DFT results

intermetallic Ti$_3$RuPd$_4$ [P4/mmm] by PET-OMAD-S (machine-learned potential) → unit cell volume (8 atoms) 117.8 Å³
BaAl$_2$O$_4$ (barium aluminate) [I$\bar{4}$] by DFT-r2SCAN → unit cell volume 223.3 Å³, number of formula units Z 2
rocksalt barium oxide [Fm$\bar{3}$m] by PBE+SOC → unit cell volume (8 atoms) 174.8 Å³
intermetallic Ag$_3$Cu$_3$Sn$_2$ [Pm] by DFT-PBEsol → unit cell volume (16 atoms) 258.2 Å³
vanadium boride (V$_2$B$_3$) [Cmcm] by DFT-r2SCAN → unit cell volume (Z = 4) 164.6 Å³
intermetallic NaCaIn$_4$ [P$\bar{6}$m2] by DFT-r2SCAN → unit cell volume (Z = 1) 160.4 Å³
NiAs-type aluminum arsenide [P6$_3$/mmc] by r²SCAN+rVV10 → unit cell volume (Z = 2) 71.80 Å³
rubidium indium bismuth chloride (Rb$_2$InBiCl$_6$) [R3] by DFT-HSE06 → unit cell volume (hexagonal axes, 30 atoms) 1092 Å³, volume per atom 36.39 Å³